With DFT-HSE06, we obtain for TiNb2Mo4 (R3m) a volume of 16.7 Å3/atom.